Calculated properties

## orthorhombic Mg(BrO3)2 in #43
DFT (r2SCAN) results
cell volume: 931.0 Å³
number of atoms in the cell: 72
volume per atom: 12.93 Å³

## cubic Sr3Ca3P2Cl6 in #199
DFT (r2SCAN) results
conventional cell volume: 1608 Å³
number of formula units Z: 4

## triclinic BaMo2Te4 in #2
DFT (r2SCAN) results
unit cell volume (Z = 2): 411.9 Å³

## TaMo2 in Fmmm
rev-vdW-DF2 results
unit cell volume: 196.7 Å³
number of formula units Z: 4
volume per atom: 16.39 Å³

## ScCu2 in I4/mmm
r2SCAN+D3 results
unit cell volume (6 atoms): 86.88 Å³

## orthorhombic Sr2AuZn in #38
DFT (r2SCAN) results
volume of the unit cell (Z = 2): 242.4 Å³

## MgTiO3 in I4/mcm
MACE-MPA-0 (machine-learned potential) results
unit-cell volume (20 atoms): 214.2 Å³
volume per atom: 10.71 Å³

## orthorhombic ScOH in #70
DFT-PBE results
cell volume: 545.0 Å³
number of atoms in the cell: 48

## rhombohedral LaI9 in #167
r2SCAN+rVV10 results
volume of the conventional unit cell (hexagonal axes): 2875 Å³
number of formula units Z: 6

## monoclinic La5As2O10(N3) in #12
r2SCAN+rVV10 results
conventional cell volume (40 atoms): 619.2 Å³

## orthorhombic MoZr2TiSi8 in #38
DFT (r2SCAN) results
volume of the conventional unit cell: 369.4 Å³
number of formula units Z: 2

## tetragonal NaLaZr2O6 in #123
MACE-MPA-0 (machine-learned potential) results
unit-cell volume: 143.7 Å³
number of atoms in the cell: 10

## trigonal Ba3Si6O12N2 in #147
r2SCAN+rVV10 results
conventional cell volume: 312.8 Å³
number of formula units Z: 1

## triclinic Rb2Al2Se3S in #1
hybrid DFT (HSE06) results
unit cell volume (8 atoms): 256.2 Å³

## 2H-ScCuO2
DFT-PBEsol results
volume of the conventional unit cell (8 atoms): 100.2 Å³

## orthorhombic Cd2HgSeTe2 in #36
PET-OMat-S (machine-learned potential) results
unit cell volume: 824.5 Å³
number of atoms in the cell: 24
volume per atom: 34.35 Å³

## rhombohedral Ti2CuAl4 in #160
PET-MAD-S 1.6 (machine-learned potential) results
unit cell volume (hexagonal axes, 21 atoms): 328.2 Å³

## orthorhombic ThPtIn2 in #63
DFT (r2SCAN) results
unit cell volume (16 atoms): 368.6 Å³

## BIBO (BiB3O6)
DFT (LDA) results
remark: doubtful: it relaxed to a cell whose proportions differ from the given one's by over 8%
cell volume (20 atoms): 209.6 Å³

## triclinic Ca23ZrW7PoO48 in #2
r2SCANh results
volume of the conventional unit cell: 1032 Å³
number of formula units Z: 1
volume per atom: 12.90 Å³

## monoclinic CrTiSe4 in #10
DFT (r2SCAN) results
unit-cell volume: 132.4 Å³
number of formula units Z: 1
volume per atom: 22.06 Å³

## tetragonal EuBi(PO4)2 in #119
DFT (r2SCAN) results
conventional cell volume (24 atoms): 308.6 Å³

## CdI2-type TiBr2
HSE06+D3 results
volume of the conventional unit cell: 75.81 Å³
number of formula units Z: 1
volume per atom: 25.27 Å³

## cubic Au2TiAl in #225
DFT (r2SCAN) results
conventional cell volume: 264.3 Å³
number of atoms in the cell: 16